Calculated properties

With r2SCAN meta-GGA, we obtain for Cd2Zn2S3Te in R3m (-3% biaxial strain in the (0001) plane) a ΔE vs. the undeformed cell of 14.70 meV/atom and a direction-averaged in-plane stress σip (positive for tension) of -3.303 GPa.